Simulation summary

HSE gives ZnAl$_{2}$SiN$_{4}$ (space group Pm) a lowest optical phonon at the zone centre (negative if imaginary) of 162.4 cm⁻¹.
HSE06 + spin-orbit coupling predicts that mobile holes (h⁺) in SrZn$_{2}$N$_{2}$ (space group P$\bar{3}$m1) has a highest power factor over relaxation time (300 K) of 11 ×10¹⁰ W/(m K² s), a highest power factor over relaxation time (600 K) of 36 ×10¹⁰ W/(m K² s) and a highest power factor over relaxation time (900 K) of 65 ×10¹⁰ W/(m K² s).
r²SCAN gives Ba$_{4}$Ta$_{6}$O$_{19}$ (space group I23) (remark: with most of the surface rearranged) a mean surface energy of the equilibrium shape of 0.97 J/m², a flatness of the equilibrium shape of 1, an elongation of the equilibrium shape of 1, a sphericity of the equilibrium shape of 0.97 and a formation energy of a 5 nm particle of -3.139 eV per atom.
r²SCAN gives LiNb$_{2}$O$_{5}$ (space group Cmcm) a net moment of 0.00 μB/atom.
r²SCAN gives In$_{5}$Ga$_{5}$Bi (space group P$\bar{6}$m2) a states at the Fermi level per eV per atom of its element (In 5s) of 0.083, a states at the Fermi level per eV per atom of its element (In 5p) of 0.17, a states at the Fermi level per eV per atom of its element (Ga 4s) of 0.063, a states at the Fermi level per eV per atom of its element (Ga 4p) of 0.21, a states at the Fermi level per eV per atom of its element (Bi 6s) of 0.036 and a states at the Fermi level per eV per atom of its element (Bi 6p) of 0.30.
r2SCAN+U shifted to the HSE06 gap gives Zn4MnO5 (space group Cm) a refractive index at 589 nm (at 36° from a) of 2.13, a refractive index at 589 nm (at 42° from b) of 2.18 and a refractive index at 589 nm (at 38° from c) of 2.22.
r2SCAN+rVV10 gives K2CuBr5 (space group I4mm) a volume of 30.6 Å³/atom.
r²SCAN predicts that MnPd8Au2 (space group C2/m) has a states at the Fermi level per eV per atom of its element (Mn 3d) of 0.10, a states at the Fermi level per eV per atom of its element (Pd 4d) of 0.89 and a states at the Fermi level per eV per atom of its element (Au 5d) of 0.23.
r2SCAN+rVV10 gives AgTe$_{2}$S (space group Cm) a mean Bader basin volume (Ag) of 19.9 Å³, a mean Bader basin volume (Te) of 29.8 Å³ and a mean Bader basin volume (S) of 24.0 Å³.
r2SCAN+rVV10 gives Cs$_{2}$Rb$_{3}$KCl$_{6}$ (space group C2/m) a mean Bader charge (Cs) of 0.84 e, a mean Bader charge (Rb) of 0.85 e, a mean Bader charge (K) of 0.87 e and a mean Bader charge (Cl) of -0.85 e.
r2SCAN+rVV10 and r2SCAN predicts that ordered Mg$_{0.5}$Zn$_{0.5}$Se (space group P$\bar{4}$m2) has an elastic constant (C11) of 95.9 GPa, an elastic constant (C12) of 29.4 GPa, an elastic constant (C13) of 49.6 GPa, an elastic constant (C33) of 78.5 GPa, an elastic constant (C44) of 29.4 GPa and an elastic constant (C66) of 12.2 GPa.
r²SCAN gives SrMgCu$_{2}$Ge$_{2}$ (space group P$\bar{3}$m1) an elastic constant (C11) of 161 GPa, an elastic constant (C12) of 43.1 GPa, an elastic constant (C13) of 36.0 GPa, an elastic constant (C33) of 102 GPa, an elastic constant (C44) of 36.7 GPa and an elastic constant (C14) of 11.8 GPa.